Computed values

Formula & Symmetry & Method & Result \\
\hline
ZrAs2Te & Pm & DFT-HSE06 & theoretical Eg^dir 0.66 eV; theoretical fundamental gap including spin–orbit effects 0.16 eV; theoretical direct band gap with SOC 0.62 eV \\
BaCuAmO2(BO3) & P4bm & DFT-HSE06 & theoretical Eg^dir 2.53 eV \\
RbTlInCl3 & C2/m & r2SCAN+rVV10 & theoretical Eg^dir 1.96 eV; theoretical fundamental gap including spin–orbit effects 1.57 eV \\
KNaSe5 & Cm & r2SCAN+rVV10 & theoretical Eg^dir 1.05 eV \\
Bi2Cu5B4O14 & P-1 & DFT-r2SCAN & theoretical Eg^dir 1.52 eV; theoretical fundamental gap including spin–orbit effects 1.41 eV \\